derived from HSE06, and from the study of self-trapping (r2SCAN, with the carrier's self-interaction removed), with any spin-orbit correction predicts that MgZrO3 (space group R-3, No. 148) has a calculated Eg (incl. any SOC shift) − small electron polaron level depth of 4.28 eV. derived from HSE06, and from the study of self-trapping (r2SCAN, with the carrier's self-interaction removed), with any spin-orbit correction gives CeHf7O16 (space group P-1) a calculated Eg (incl. any SOC shift) − small electron polaron level depth of 2.43 eV.